Q: What does PBE give for monoclinic Na₂H(OH) (space group #10)?
A: The total spin moment per formula unit is 0.00 μB.

Task: estimate the r2SCAN result for hexagonal AuGeN (space group #186).
Answer: total spin moment 0.00 μB per formula unit